First-principles data

When FrLiPbS2 (C2/m) is calculated with r2SCAN+rVV10, the conduction-band effective mass is 0.49 m_0. We ran SevenNet-l3i5 (machine-learned potential) on K2Sb2SSe3 (P1) (at 4 GPa) and found that its mean atomic volume is 27.4 Å³ per atom. We ran r2SCAN+rVV10 on trigonal HfS2(0001) covered by cubic Ta(110) (remark: this method failed a lab check: work of separation) and found that its ideal work of separation is 2.00 J/m2. We ran DFT (r2SCAN) on MgCu2-type Ni2Sc and found that its Raman shift of the strongest line is 248 1/cm. We ran DFT (r2SCAN) on AsPS2Y4 (P2/m) and found that its width of the hyperbolic region is 0.00 eV and its mean ε2 over 800–2500 nm (interband only, no Drude term) is 1.8. When Sr2Pt4AgIn3 (P-4m2) is calculated with DFT (r2SCAN), the principal component of the electric field gradient at the strontium site is 3.72 ×10²¹ V/m², the asymmetry parameter of the electric field gradient at Sr is 0.35, the magnitude of C_Q(Sr) is 27.4 MHz, the highest-frequency Sr NQR line is 4.53 MHz and the asymmetry parameter of the electric field gradient at Ag is 0.00. We ran DFT (r2SCAN) on the ordered Hg0.4Zn0.6Te (11-20) surface (R3m) (slab thickness = 4.4 Å) and found that its surface energy is 0.17 J/m2. When Ca2IrCuAl (Imm2) is calculated with DFT (r2SCAN), the Bader partial charge averaged over Ca sites is 1.33 e, the Bader partial charge averaged over Ir sites is -2.72 e, the Bader partial charge averaged over Cu sites is -0.96 e and the Bader partial charge averaged over Al sites is 1.02 e. When AlMg3Zr4 (P4/mmm) is calculated with MACE-MPA-0 (machine-learned potential), the mean atomic volume is 21.1 Å³ per atom. When the CdSe6Sn5 (0 1 0) surface (C2/m) (slab thickness = 18.8 Å) is calculated with HISS, the surface ionisation energy is 4.70 eV. We ran r2SCAN+rVV10 on ZnBeO2 (I-42d) and found that its conduction-band effective mass is 0.39 m_0. We ran DFT (PBEsol) on MnNb2O3 (P4/mmm) and found that its density is 6.92 g/cm³, its decomposition energy (negative if stable) is 141 meV atom⁻¹ and its D(E_F) is 0.30 per eV per atom.